DFT results

| Formula | Symmetry | Theory | Result |
|---|---|---|---|
| C5H11Cl2O3V | P-1 | r²SCAN+rVV10 | elastic modulus c11 25.5 GPa; elastic modulus c12 6.3 GPa; elastic modulus c13 11.4 GPa; elastic modulus c22 25.6 GPa; elastic modulus c23 8.6 GPa; elastic modulus c33 20.4 GPa |
| WSeS | P-6m2 | r²SCAN+rVV10 and r²SCAN | elastic modulus c11 230 GPa; elastic modulus c12 50.1 GPa; elastic modulus c13 10.5 GPa; elastic modulus c33 48.9 GPa; elastic modulus c44 16.2 GPa |
| Y4IrSeS2 | P2/m | r2SCAN | elastic modulus c44 58.7 GPa; elastic modulus c55 36.2 GPa; elastic modulus c66 47.8 GPa; elastic modulus c15 -8.4 GPa; elastic modulus c25 16.2 GPa; elastic modulus c35 -3.5 GPa |
| CaHfIr2 | P4/mmm | r2SCAN | elastic modulus c11 236 GPa; elastic modulus c12 89.9 GPa; elastic modulus c13 93.0 GPa; elastic modulus c33 199 GPa; elastic modulus c44 64.5 GPa; elastic modulus c66 71.2 GPa |
| CrNi2Ru | Pmmn | r2SCAN | elastic modulus c44 101 GPa; elastic modulus c55 79.7 GPa; elastic modulus c66 75.5 GPa |
| La4CoRu | P2_1/c | r2SCAN | elastic modulus c44 15.8 GPa; elastic modulus c55 14.6 GPa; elastic modulus c66 16.0 GPa; elastic modulus c15 6.0 GPa; elastic modulus c25 2.5 GPa; elastic modulus c35 0.2 GPa |
| C12H14Cu3N16O6 | P-1 | r²SCAN+rVV10 | elastic modulus c24 -3.6 GPa; elastic modulus c25 1.4 GPa; elastic modulus c26 -1.1 GPa; elastic modulus c34 -6.6 GPa; elastic modulus c35 -7.4 GPa; elastic modulus c36 3.3 GPa |
| Ge5Si11 | P1 | r2SCAN | elastic modulus c24 6.9 GPa; elastic modulus c25 -5.0 GPa; elastic modulus c26 1.5 GPa; elastic modulus c34 -5.0 GPa; elastic modulus c35 7.7 GPa; elastic modulus c36 11.5 GPa |
| RuIr4 | I4/m | r2SCAN | elastic modulus c11 666 GPa; elastic modulus c12 207 GPa; elastic modulus c13 244 GPa; elastic modulus c33 631 GPa; elastic modulus c44 289 GPa; elastic modulus c66 251 GPa |
| YCo12B6 | R-3m | r2SCAN | elastic modulus c11 363 GPa; elastic modulus c12 158 GPa; elastic modulus c13 125 GPa; elastic modulus c33 390 GPa; elastic modulus c44 131 GPa; elastic modulus c14 -22.7 GPa |
| La5CrPb3 | P-62m | r2SCAN | elastic modulus c11 72.3 GPa; elastic modulus c12 55.2 GPa; elastic modulus c13 28.8 GPa; elastic modulus c33 65.6 GPa; elastic modulus c44 20.3 GPa |
| Mg2TaPt3Sb3 | Cc | r2SCAN | elastic modulus c11 201 GPa; elastic modulus c12 84.8 GPa; elastic modulus c13 78.4 GPa; elastic modulus c22 199 GPa; elastic modulus c23 82.0 GPa; elastic modulus c33 205 GPa |
| ZrCoGa5 | P4/mmm | r2SCAN | elastic modulus c11 225 GPa; elastic modulus c12 47.9 GPa; elastic modulus c13 78.2 GPa; elastic modulus c33 220 GPa; elastic modulus c44 56.0 GPa; elastic modulus c66 57.9 GPa |
| InGaSeS2 | Cmc2_1 | r²SCAN+rVV10 | elastic modulus c44 10.4 GPa; elastic modulus c55 29.5 GPa; elastic modulus c66 14.3 GPa |
| Y6P5F | C2/m | r2SCAN | elastic modulus c44 60.4 GPa; elastic modulus c55 63.8 GPa; elastic modulus c66 52.2 GPa; elastic modulus c15 -12.3 GPa; elastic modulus c25 11.6 GPa; elastic modulus c35 0.0 GPa |
| SrCaGaGe | Amm2 | r2SCAN | elastic modulus c11 98.7 GPa; elastic modulus c12 20.1 GPa; elastic modulus c13 20.8 GPa; elastic modulus c22 82.2 GPa; elastic modulus c23 23.1 GPa; elastic modulus c33 68.1 GPa |